{"formula": "Sc₂La₂O", "sg": "P4/mmm, no. 123", "xc": "DFT-r2SCAN", "ρλ product along the least favorable axis [×10⁻¹⁶ Ω m²]": 18.2}
{"formula": "Zr2NbB6", "sg": "P6/mmm", "xc": "DFT-r2SCAN", "ρλ product along the least favorable axis [×10⁻¹⁶ Ω m²]": 14.4}